DFT results

Formula & Space group & System & Functional & Result \\
\hline
WZ GaAs & - & +3% (11-20) biaxial strain, out-of-plane dimension fixed & DFT (LDA) & lowest optical phonon at the zone centre (negative if imaginary) 59.87 cm⁻¹ \\
Ba$_2$Y$_2$AsP & No. 74 & lattice fixed to that of Ba$_2$Sc$_2$AsP & DFT-PBEsol & lowest optical phonon at the zone centre (negative if imaginary) -80.02 cm⁻¹ \\
Cd$_3$BeSe$_4$ & No. 160 & - & hybrid DFT (HSE06) & lowest optical phonon at the zone centre (negative if imaginary) 29.83 cm⁻¹ \\
Tl3H2Br & Immm & at 1.5 GPa & CHGNet 0.3.0 (machine-learned potential) & lowest optical phonon at the zone centre (negative if imaginary) -45.06 cm⁻¹ \\
Ba2ZrTiO6 & Fm-3m & -1.5% uniaxial strain along [111] & DFT (r2SCAN) & lowest optical phonon at the zone centre (negative if imaginary) 118.9 cm⁻¹; mean electronic relative permittivity 5.126; long-wavelength refractive index (mean over directions) 2.264; birefringence (extraordinary less ordinary index) -0.011 \\
CS2 & P42/mnm & at 1 GPa & rVV10 & lowest optical phonon at the zone centre (negative if imaginary) 70.09 cm⁻¹ \\
Ag$_2$CdZrTe$_4$ & No. 121 & - & DFT-PBEsol & lowest optical phonon at the zone centre (negative if imaginary) 25.70 cm⁻¹ \\
Pb$_3$CdSTe$_3$ & No. 160 & - & PET-MAD-S 1.6 (machine-learned potential) & lowest optical phonon at the zone centre (negative if imaginary) 32.18 cm⁻¹ \\
Mg5PdIn & P4/mmm & - & DFT-PBEsol & lowest optical phonon at the zone centre (negative if imaginary) 95.27 cm⁻¹; resistivity from phonons at 300 K (in the basal plane) 6.442 μΩ cm; resistivity from phonons at 300 K (along c) 8.353 μΩ cm; electron-phonon coupling constant λ 0.251; electrons' mean free path at 300 K 19.54 nm \\
Mo$_2$Ru$_2$CoIrSi$_6$ & No. 42 & - & DFT-PBEsol & lowest optical phonon at the zone centre (negative if imaginary) 118.3 cm⁻¹ \\
Ga$_4$NPAs$_2$ & No. 111 & - & GFN1-xTB (tight binding) & lowest optical phonon at the zone centre (negative if imaginary) 72.22 cm⁻¹ \\
Mg$_6$TiO$_8$ & No. 225 & +1.5% [001] uniaxial strain, lateral dimensions fixed & DFT (LDA) & lowest optical phonon at the zone centre (negative if imaginary) 187.4 cm⁻¹ \\
Mo$_4$GaC$_2$As & No. 187 & - & DFT-PBEsol & lowest optical phonon at the zone centre (negative if imaginary) 64.81 cm⁻¹; resistivity from phonons at 300 K (in the basal plane) 33.92 μΩ cm; resistivity from phonons at 300 K (along c) 99.49 μΩ cm; electron-phonon coupling constant λ 1.004; electrons' mean free path at 300 K 2.263 nm \\
Cd2MgSeTe2 & P3m1 & - & DFT (r2SCAN) & lowest optical phonon at the zone centre (negative if imaginary) 27.76 cm⁻¹; mean lattice thermal conductivity at 300 K 4.654 W/(m K); lattice thermal conductivity across the c axis at 300 K 4.951 W/(m K); mean lattice thermal conductivity at 300 K with a single isotope of each element 4.743 W/(m K) \\
MgCd$_4$S$_5$ & No. 119 & - & BEEF-vdW & lowest optical phonon at the zone centre (negative if imaginary) 34.98 cm⁻¹ \\
AgRhSe$_2$ & No. 160 & - & PET-OMAD-S (machine-learned potential) & lowest optical phonon at the zone centre (negative if imaginary) 37.36 cm⁻¹ \\